First-principles data

According to r²SCAN with HSE06 band edges, O vacancy in MgCdO2 (space group R-3m) (remark: further charges may be stable) has an E_ZPL (hole capture, initial charge +1) of 2.07 eV, a relaxation energy for hole capture in charge state +1 of 0.70 eV, an average phonon energy for hole capture in charge state +1 of 46 meV, a Huang–Rhys factor (lower bound) for hole capture in the +1 charge state of 15.0, a classical barrier for nonradiative hole capture in charge state +1 of 0.68 eV and a photoluminescence peak energy for radiative recombination of a valence-band hole with the defect in charge state +1 of 1.38 eV.
At the r²SCAN+rVV10 with HSE06 band edges level, Te_S in Ga2TeS2 (space group Cc, #9) (4a site at (0.03, 0.41, 0.11)) shows an E_ZPL (hole capture, initial charge -2) of 2.19 eV, a relaxation energy for hole capture in charge state -2 of 0.35 eV, an average phonon energy for hole capture in charge state -2 of 23 meV, a Huang–Rhys factor (lower bound) for hole capture in the -2 charge state of 15.6, a classical barrier for nonradiative hole capture in charge state -2 of 2.41 eV and a photoluminescence peak energy for radiative recombination of a valence-band hole with the defect in charge state -2 of 1.84 eV.
According to r²SCAN with HSE06 band edges, F on O's site in TiSn9O20 (space group C2/m) (site 4i at 0.06 0 0.25) (remark: further charges may be stable) has an E_ZPL (hole capture, initial charge 0) of 2.78 eV, a relaxation energy for hole capture in charge state 0 of 0.75 eV, an average phonon energy for hole capture in charge state 0 of 75 meV, a Huang–Rhys factor (lower bound) for hole capture in the 0 charge state of 10.1, a classical barrier for nonradiative hole capture in charge state 0 of 1.36 eV and a photoluminescence peak energy for radiative recombination of a valence-band hole with the defect in charge state 0 of 2.02 eV.
At the HSE06 level, Ru_i in Pb2ZrTiO6 (space group R3m, #160) (remark: further charges may be stable) shows an E_ZPL (hole capture, initial charge +1) of 2.24 eV, a relaxation energy for hole capture in charge state +1 of 0.61 eV, an average phonon energy for hole capture in charge state +1 of 46 meV, a Huang–Rhys factor (lower bound) for hole capture in the +1 charge state of 13.2, a classical barrier for nonradiative hole capture in charge state +1 of 1.08 eV and a photoluminescence peak energy for radiative recombination of a valence-band hole with the defect in charge state +1 of 1.63 eV.
According to r²SCAN with HSE06 band edges, V_Sb in Ba2LaSbO6 (space group R-3, #148) (remark: further charges may be stable) has a zero-phonon energy for electron capture at a centre of charge -1 of 3.25 eV, a relaxation energy for electron capture in charge state -1 of 3.36 eV, an average phonon energy for electron capture in charge state -1 of 32 meV and a classical barrier for electron capture by multiphonon emission at a center of charge -1 of 0.00 eV.
According to r²SCAN with HSE06 band edges, Zr_Sc in MgScGaO4 (space group Imma, #74) (remark: further charges may be stable) has an E_ZPL (hole capture, initial charge 0) of 4.33 eV, a relaxation energy for hole capture in charge state 0 of 0.81 eV, an average phonon energy for hole capture in charge state 0 of 79 meV, a Huang–Rhys factor (lower bound) for hole capture in the 0 charge state of 10.2, a classical barrier for nonradiative hole capture in charge state 0 of 3.85 eV and a photoluminescence peak energy for radiative recombination of a valence-band hole with the defect in charge state 0 of 3.53 eV.
According to r²SCAN+rVV10 with HSE06 band edges, a substitutional vanadium impurity at the antimony site in kermesite (Sb2OS2) (atomic position 2i: 0.04, 0.67, 0.13) (remark: further charges may be stable) has an E_ZPL (hole capture, initial charge 0) of 1.05 eV, a relaxation energy for hole capture in charge state 0 of 0.63 eV, an average phonon energy for hole capture in charge state 0 of 51 meV and a Huang–Rhys factor (lower bound) for hole capture in the 0 charge state of 12.3.
According to r²SCAN with HSE06 band edges, O_i in BaTi4O9 (space group Pmmn, #59) (remark: further charges may be stable) has a zero-phonon energy for electron capture at a centre of charge -1 of 2.34 eV, a relaxation energy for electron capture in charge state -1 of 1.58 eV, an average phonon energy for electron capture in charge state -1 of 65 meV, a lower-bound estimate of the Huang–Rhys parameter S for electron trapping in charge state -1 of 24.2 and a classical barrier for electron capture by multiphonon emission at a center of charge -1 of 0.09 eV.
According to r²SCAN with HSE06 band edges, V_O in Ba3SrZn2W2O12 (space group R3m, #160) (Wyckoff position 9b at (0.17, 0.83, 0.08)) (remark: further charges may be stable) has an E_ZPL (hole capture, initial charge 0) of 3.55 eV, a relaxation energy for hole capture in charge state 0 of 1.49 eV, an average phonon energy for hole capture in charge state 0 of 40 meV, a Huang–Rhys factor (lower bound) for hole capture in the 0 charge state of 37.4, a classical barrier for nonradiative hole capture in charge state 0 of 0.71 eV and a photoluminescence peak energy for radiative recombination of a valence-band hole with the defect in charge state 0 of 2.06 eV.
At the r²SCAN with HSE06 band edges level, V_Ta in TaO(PO4) (space group Pnma, #62) (remark: further charges may be stable; By its imaginary polar vibration the perfect crystal would distort at 0 K, and these numbers are for the undistorted form) shows a zero-phonon energy for electron capture at a centre of charge -2 of 2.50 eV, a relaxation energy for electron capture in charge state -2 of 0.86 eV, an average phonon energy for electron capture in charge state -2 of 104 meV, a classical barrier for electron capture by multiphonon emission at a center of charge -2 of 0.78 eV, a PL band maximum ħω_max for radiative capture of a CBM electron in charge state -2 of 1.64 eV and a photoluminescence linewidth at 300 K for recombination of a conduction-band electron with the defect in charge state -2 of 0.72 eV.